| formula | space group | theory | result |
|---|---|---|---|
| ordered Cs₀.₅Rb₀.₅SrAs | P4mm | r2SCAN+rVV10 | Cs-site Vzz -2.76 ×10²¹ V/m²; quadrupole asymmetry parameter for cesium 0.00; unsigned quadrupole coupling constant (QCC) of Cs 0.229 MHz; max. NQR freq. (Cs) 0.049 MHz; Rb-site Vzz -2.56 ×10²¹ V/m²; quadrupole asymmetry parameter for rubidium 0.00 |
| Al₃Zn₂Mg | Immm | r²SCAN | Zn 3d contribution to N(EF) in states per eV per Zn atom 0.013; Al 3p contribution to N(EF) in states per eV per Al atom 0.30 |